Computed values

Formula & Space group & Method & Electron effective mass mn* (density of states) [m0] & Effective conduction band density of states (300 K) [cm^-3] & Energy of the next conduction band above the lowest one [eV] & Hole effective mass mh* [m0] & Hole density-of-states effective mass [m0] & Effective density of states at the valence band edge at 300 K [cm^-3] \\
\hline
trigonal RbYMgBr6 & P-31c & r2SCAN+rVV10 & 3.1 & 1.3e+20 & 0.00 & 5.0 & 9.2 & 7e+20 \\